| crystal | symmetry | system | theory | result |
|---|---|---|---|---|
| Ba2Rh3Ge | R-3m | - | r2SCAN | cohesive energy per atom 4.46 eV/atom; D(EF) 0.45 per eV per atom; unenhanced Sommerfeld coefficient γ 6.36 mJ/(mol K²); density 8.89 g cm⁻³ |
| SrY4Se5 | C2/m | - | r²SCAN+rVV10 | energy above hull (E_hull) 18 meV per atom; cohesive energy per atom 5.38 eV/atom; D(EF) 0.40 per eV per atom; unenhanced Sommerfeld coefficient γ 9.4 mJ/(mol K²); density 5.63 g cm⁻³ |
| MgTiZn2 (110) | Fm-3m | film 4.5 angstroms in thickness | PBEsol+DMFT | linear specific heat coefficient γ 14.656 mJ/(mol K²) |
| Ba3MgRhO6 | R-3c | - | r2SCAN | heat capacity Cv at 50 K 50 J/(mol K); heat capacity Cv at 100 K 116 J/(mol K); heat capacity Cv at 200 K 196 J/(mol K); heat capacity Cv at 298 K 231 J/(mol K); heat capacity Cv at 600 K 262 J/(mol K); heat capacity Cv at 1000 K 270 J/(mol K) |
| AuGa4Se7 | Pmn21 | - | r²SCAN+rVV10 | energy above hull (E_hull) 126 meV per atom; cohesive energy per atom 3.37 eV/atom; D(EF) 0.37 per eV per atom; unenhanced Sommerfeld coefficient γ 10.4 mJ/(mol K²); density 5.21 g cm⁻³; energy of formation including the spin-orbit interaction -0.464 eV/atom |
| ZrPtNiZn | I-4m2 | - | PBEsol+DMFT | linear specific heat coefficient γ 7.144 mJ/(mol K²) |
| Sr5Ca5Mg2 | C2/m | - | r2SCAN | energy above hull (E_hull) 65 meV per atom; cohesive energy per atom 1.88 eV/atom; D(EF) 1.15 per eV per atom; unenhanced Sommerfeld coefficient γ 32.5 mJ/(mol K²); density 2.14 g cm⁻³ |
| Ni2Cu | C2/c | (001) surface, 6.1 Å film | PBEsol+DMFT | linear specific heat coefficient γ 62.97 mJ/(mol K²) |
| CaVSiO5 | P21/c | - | harmonic phonons (r²SCAN+U, with PBEsol+U's Born charges) | r2SCAN+U top-to-bottom frequency ratio of the first phonon gap (1 if gapless) 1.09; vibrational zero-point energy at the r2SCAN+U level 81.9 meV per atom; vibrational entropy at 298 K (r2SCAN+U) 126.4 J/(mol K); CV at 298 K (harmonic, r²SCAN+U) 138.4 J/(mol K) |
| C10H18N2O6Zn2 | P21/c | - | r²SCAN+rVV10 | S_vib(50 K) 34 J/(mol K); S_vib(100 K) 99 J/(mol K); S_vib(200 K) 232 J/(mol K); S_vib(298 K) 350 J/(mol K); S_vib(600 K) 665 J/(mol K); S_vib(1000 K) 999 J/(mol K) |
| PtRh2 | P-3m1 | - | PBEsol+DMFT | linear specific heat coefficient γ 13.005 mJ/(mol K²) |
| Sc2Si3O9 | P63/mcm | - | a learned potential, harmonic, at constant volume, on a structure that the potential relaxed and DFT didn't | MLIP harmonic CV(298 K) 223 J/(mol K) |